lithium manganese neptunium chloride Li2MnNpCl8 (P2/m) | r2SCAN+U+rVV10 shifted to the HSE06 gap | refractive index n (λ → ∞) 1.84 | high-frequency relative permittivity 3.38 | n(589 nm) 1.89 | zero-frequency electronic birefringence Δn(0) 0.057 | optical anisotropy Δn (589 nm) 0.063 | direct absorption onset at α = 1 μm⁻¹ 3.34 eV
In2Se3-oct/copper tungsten sulfide heterobilayer | r2SCAN+rVV10 | interlayer adhesion energy 11.97 meV/Å² | interlayer spacing 3.277 Å | interlayer dipole step 0.056 eV
Pb3TeSe2 (C2/c) | r2SCAN+rVV10 | EFG tensor eigenvalue Vzz for Te -3.28 ×10²¹ V/m² | ηQ(Te) 0.35
intermetallic BaAuGa (P-6m2) | r2SCAN | calculated electronic band gap 0.00 eV
C12H10Br2FeN2O6 (P21/c) | r2SCAN+rVV10 | bulk modulus B 26 GPa
intermetallic La2ScPt3Sn4 (P-4m2) | r2SCAN | EFG tensor eigenvalue Vzz for La 7.30 ×10²¹ V/m² | ηQ(La) 0.53 | magnitude of the La quadrupole coupling constant 36.3 MHz | highest La NQR frequency 7.56 MHz | EFG tensor eigenvalue Vzz for Sc -0.49 ×10²¹ V/m² | ηQ(Sc) 0.00
Cd5ZnSSe5 (R3), +0.5% biaxial strain in the (0001) plane | HSE06 | lowest q = 0 optical phonon frequency ν_opt (minus sign if imaginary) 40.10 1/cm
Rb2NbF4 (I4/mmm) | r2SCAN-L | DOS near EF (about ±0.2 eV) 0.804 states/eV per atom
spinel MgCr2O4 | r2SCAN + spin-orbit coupling | orbital moment μL of Cr for spins parallel to the a axis -0.023 Bohr magnetons | orbital moment μL of Cr for b-axis magnetisation -0.024 Bohr magnetons
SrClBr (P4/nmm) | r2SCAN | calculated largest spacing between adjacent energy levels near the Fermi level 4.883 eV | calculated energy gap between occupied and unoccupied states 4.883 eV
gold fluoride AuF (P21/m), at a temperature of 600 K | r2SCAN+rVV10 | lattice component of thermal conductivity (κl) 4.3 W/m-K | κL (isotopically pure) 4.3 W/m-K | κL at 100 nm grain size 3.7 W/m-K | phonon thermal diffusivity Dph 1.6 mm²/s | CV 2.76 MJ/(m³ K) | specific-heat-weighted anharmonic phonon linewidth in percent of frequency 4.8
PAs3Te6 (P21/m) | PET-MAD-S 1.6 (machine-learned potential) | shear modulus (VRH average) 6.33 GPa | E_Hill 16.41 GPa | VRH Poisson's ratio 0.296 | polycrystalline P-wave velocity 2.025 km s⁻¹ | aggregate shear-wave velocity VS 1.091 km s⁻¹ | θD from elastic constants 114.3 K
VWSe2S2 (P-6m2) | r2SCAN+rVV10 | shortest W–S distance 2.42 Å | shortest V–Se distance 2.47 Å
strontium gold silicide SrAu6Si2 (P4/mmm) | r2SCAN | plasma energy ħω_p 5.21 eV | rms electron group velocity at EF 8.49 ×10⁵ m/s | figure of merit ρ0λ 16.2 ×10⁻¹⁶ Ω m² | lowest plasma frequency ωp 4.04 eV | highest plasma frequency ωp in any direction 5.71 eV | figure of merit ρλ along the optimal transport axis 13.9 ×10⁻¹⁶ Ω m²
chekhovichite (Bi2Te2O5(TeO3)2), Sn on the Bi site, Wyckoff 4e, x = 0.14, y = 0.12, z = 0.08 | r2SCAN with HSE06 band edges | (+1/-1) CTL above the VBM 2.21 eV | (+1/-1) CTL below the CBM 1.86 eV
TiSi2C3 (P63mc), +3% uniaxial strain along [0001] | r2SCAN | average volume per atom 11.5 Å³/atom